First-principles data

| Formula | Symmetry | Functional | Entropy of lattice vibrations at 50 K [J/(mol K)] | Entropy of lattice vibrations at 100 K [J/(mol K)] | Entropy of lattice vibrations at 200 K [J/(mol K)] | Entropy of lattice vibrations at 298 K [J/(mol K)] | Entropy of lattice vibrations at 600 K [J/(mol K)] | Entropy of lattice vibrations at 1000 K [J/(mol K)] |
|---|---|---|---|---|---|---|---|---|
| MgAg2In | Fm-3m | DFT (r2SCAN) | 33.6 | 78.0 | 138.0 | 175.6 | 244.4 | 294.8 |
| BaGd2Te4 | Pnma | r2SCAN+rVV10 | 63.0 | 151.2 | 262.5 | 329.7 | 450.8 | 539.7 |